crystal	space group	theory	result
Ba3FeSn2O9	P-3m1	r2SCAN+U	unsigned on-site spin magnetic moment (Fe, w/ SOC) 3.68 μ_B; total spin moment (SOC included) 4.00 μB per formula unit
Sr2AgNpO6	C2/m	r2SCAN meta-GGA	unsigned on-site spin magnetic moment (Ag, w/ SOC) 0.40 μ_B; unsigned on-site spin magnetic moment (Np, w/ SOC) 1.00 μ_B
SrCuCrTe3	Cmcm	r2SCAN+rVV10	unsigned on-site spin magnetic moment (Cr, w/ SOC) 3.37 μ_B; total spin moment (SOC included) 3.09 μB per formula unit
Ni5Ir4	I4/mmm	r2SCAN meta-GGA	unsigned on-site spin magnetic moment (Ir, w/ SOC) 0.28 μ_B; total spin moment (SOC included) 3.68 μB per formula unit
Sr3La2PuTe6	C2/m	r2SCAN+rVV10	unsigned on-site spin magnetic moment (Pu, w/ SOC) 5.23 μ_B
GdAuZn2	Cmcm	r2SCAN meta-GGA	unsigned on-site spin magnetic moment (Gd, w/ SOC) 7.12 μ_B; total spin moment (SOC included) 7.52 μB per formula unit
PuCuZnP2	P3m1	r2SCAN meta-GGA	unsigned on-site spin magnetic moment (Pu, w/ SOC) 4.54 μ_B
Ni2RhAu	P4/mmm	r2SCAN meta-GGA	unsigned on-site spin magnetic moment (Ni, w/ SOC) 0.86 μ_B; unsigned on-site spin magnetic moment (Rh, w/ SOC) 0.96 μ_B; total spin moment (SOC included) 2.54 μB per formula unit